First-principles data

| compound | space group | system | theory | remark | result |
|---|---|---|---|---|---|
| Sr2Sn3O8 | C2/m | (110) surface, 16.7 Å film | HISS | - | surface ionisation energy 7.1 eV |
| Sr4PdAg2 | No. 12 | - | r2SCAN | - | ΔEf -0.3 eV/atom |
| BaVC | No. 25 | - | r2SCAN | - | density 4.11 g/cm³; signed distance to the hull of all other phases (positive above) 76 meV per atom; cohesive energy (E_coh) 5.12 eV/atom; electronic DOS g(EF) 0.40 per eV per atom |
| YInGaAlP4 | No. 6 | - | PBEsol | - | computed minimum direct band gap 1.138 eV |
| Sc4C3 | I-43d | - | r2SCAN | - | shear modulus 70 GPa; E 176 GPa |
| Ge2SiAs3 | C2/m | - | r²SCAN+rVV10 | - | first moment of the normalized germanium partial phonon density of states 193 cm-1; first moment of the normalized silicon partial phonon density of states 337 cm-1; first moment of the normalized arsenic partial phonon density of states 168 cm-1 |
| Cu2GaBTe4 | No. 82 | +1% strain applied along the [100] axis | PBEsol | - | wavenumber of the lowest-lying optical phonon at the Brillouin zone centre (negative if imaginary) 58.81 cm-1 |
| BaNi2HfO6 | No. 51 | - | r²SCAN+U | - | V/N 12 Å3/atom |
| amorphous Ti61Zr39 oxide | - | - | r²SCAN+rVV10 | a learned potential made the glass | site-averaged O Born charge -2.62 e; site-averaged Ti Born charge 5.10 e; site-averaged Zr Born charge 5.50 e |
| Ba2Au5Ge2 | No. 123 | - | r2SCAN | - | plasma frequency 4.48 eV; root mean square (RMS) electron velocity on the Fermi surface 7.61 ×10⁵ m/s; λ × ρ0 21.2 ×10⁻¹⁶ Ω m²; smallest intraband plasma frequency 2.51 eV; largest principal plasma frequency 5.19 eV; ρ0λ along the best axis 16.6 ×10⁻¹⁶ Ω m² |
| Ca2PdZn3 | No. 166 | - | r2SCAN | - | stiffness coefficient c11 100 GPa; stiffness coefficient c12 47.7 GPa; stiffness coefficient c13 45.8 GPa; stiffness coefficient c33 119 GPa; stiffness coefficient c44 34.1 GPa; stiffness coefficient c14 7.7 GPa |
| Ag3Sn | No. 44 | (011) surface plane, Ag termination above Sn | r2SCAN | - | work function Φ 4.2 eV |
| Sr2Zn2O2TeS | No. 156 | for T = 300 K | r2SCAN | - | median group speed of heat-carrying modes in the direction of poorest heat conduction 1.9 km/s; median τph (heat carriers, lowest-κ direction) 22 ps |
| ordered Ba0.25Sr0.5Ca0.25Te | No. 10 | - | r²SCAN+rVV10 | - | square root of the a-axis mean-square displacement of Ca at 298 K 0.123 Å; u_rms(Ca) along b at 298 K 0.122 Å; rms vibrational amplitude of calcium in the c direction at 298 K 0.119 Å; square root of the a-axis mean-square displacement of Te at 298 K 0.109 Å; u_rms(Te) along b at 298 K 0.107 Å; rms vibrational amplitude of tellurium in the c direction at 298 K 0.109 Å |
| Sc2Br2Cl | No. 12 | - | r²SCAN+rVV10 shifted to the HSE06 gap | - | computed excess of the optical onset over the energy gap 0.16 eV; photon energy at which the direct absorption coefficient reaches 10 μm⁻¹ 1.47 eV; direct contribution to the absorption coefficient at 589 nm 25 per μm; photovoltaic efficiency limit of a 0.5 μm film from direct optical transitions 28.0 % |
| Pd3Zn | Pmmm | on the lattice of Rh3Zn | PBEsol | - | bulk resistivity at room temperature 7 μΩ-cm |